Simulation summary

* HfFeRuSn (space group F-43m), at 300 kelvin: r2SCAN phononic part of the thermal conductivity 18 W/m·K, monoisotopic lattice thermal conductivity 20 W/m·K, lattice contribution to the thermal conductivity with 100 nm grains 11 W/m·K, phononic thermal diffusivity 7.2 mm²/s, isochoric heat capacity per unit volume 2.47 MJ/(m³ K), heat-capacity-weighted phonon–phonon linewidth in per cent of frequency 0.35
* CaMg2S3 (space group P-3m1), at 600 kelvin: r2SCAN lattice thermal conductivity along the a axis 3.9 W/m·K, b-direction phonon thermal conductivity kph 3.9 W/m·K, phonon thermal conductivity parallel to c 4.1 W/m·K
* CaSc2Te4 (space group P2/m), at 600 kelvin: r2SCAN+rVV10 lattice thermal conductivity along the a axis 2.4 W/m·K, b-direction phonon thermal conductivity kph 2.8 W/m·K, phonon thermal conductivity parallel to c 1.6 W/m·K
* KYGeS4 (space group P2_1), at 300 kelvin: r2SCAN+rVV10 lattice thermal conductivity along the a axis 1.6 W/m·K, b-direction phonon thermal conductivity kph 1.4 W/m·K, phonon thermal conductivity parallel to c 0.70 W/m·K
* Ca2MoO5 (space group C2), at 300 kelvin: r2SCAN phononic part of the thermal conductivity 5.0 W/m·K, monoisotopic lattice thermal conductivity 5.0 W/m·K, lattice contribution to the thermal conductivity with 100 nm grains 3.5 W/m·K, phononic thermal diffusivity 2.3 mm²/s, isochoric heat capacity per unit volume 2.12 MJ/(m³ K), heat-capacity-weighted phonon–phonon linewidth in per cent of frequency 2.4
* BaN (space group C2/m), at 300 K: r2SCAN+rVV10 phononic part of the thermal conductivity 2.4 W/m·K, monoisotopic lattice thermal conductivity 2.4 W/m·K, lattice contribution to the thermal conductivity with 100 nm grains 1.8 W/m·K, phononic thermal diffusivity 1.5 mm²/s, isochoric heat capacity per unit volume 1.55 MJ/(m³ K)
* CoGeF6 (space group R-3), at 600 K: r2SCAN+U lattice thermal conductivity along the a axis 2.8 W/m·K, b-direction phonon thermal conductivity kph 2.8 W/m·K, phonon thermal conductivity parallel to c 3.7 W/m·K
* Ga2Te5 (digallium pentatelluride) (space group Cmc2_1), at 300 kelvin: r2SCAN+rVV10 lattice thermal conductivity along the a axis 5.7 W/m·K, b-direction phonon thermal conductivity kph 1.4 W/m·K, phonon thermal conductivity parallel to c 0.71 W/m·K
* CaP2S6 (space group C2/c), at 300 kelvin: r2SCAN lattice thermal conductivity along the a axis 0.87 W/m·K, b-direction phonon thermal conductivity kph 0.84 W/m·K, phonon thermal conductivity parallel to c 1.7 W/m·K
* MnNb2S6 (space group C2/m), at 600 kelvin: r2SCAN+rVV10 phononic part of the thermal conductivity 7.9 W/m·K, monoisotopic lattice thermal conductivity 7.9 W/m·K, lattice contribution to the thermal conductivity with 100 nm grains 5.2 W/m·K, phononic thermal diffusivity 3.8 mm²/s, isochoric heat capacity per unit volume 2.06 MJ/(m³ K), heat-capacity-weighted phonon–phonon linewidth in per cent of frequency 2.2
* Sm2SiO4Te (space group Pbcm), at 300 kelvin: r2SCAN phononic part of the thermal conductivity 2.7 W/m·K, monoisotopic lattice thermal conductivity 2.8 W/m·K, lattice contribution to the thermal conductivity with 100 nm grains 2.1 W/m·K, phononic thermal diffusivity 1.3 mm²/s, isochoric heat capacity per unit volume 2.06 MJ/(m³ K), heat-capacity-weighted phonon–phonon linewidth in per cent of frequency 1.7
* Sr4SbPO (space group I4mm), at 300 K: r2SCAN+rVV10 phononic part of the thermal conductivity 1.7 W/m·K, monoisotopic lattice thermal conductivity 1.7 W/m·K, lattice contribution to the thermal conductivity with 100 nm grains 1.2 W/m·K, phononic thermal diffusivity 1.2 mm²/s, isochoric heat capacity per unit volume 1.37 MJ/(m³ K), heat-capacity-weighted phonon–phonon linewidth in per cent of frequency 3.7
* InP4N7 (space group Pmn21), at 300 K: r2SCAN lattice thermal conductivity along the a axis 4.7 W/m·K, b-direction phonon thermal conductivity kph 8.0 W/m·K, phonon thermal conductivity parallel to c 8.0 W/m·K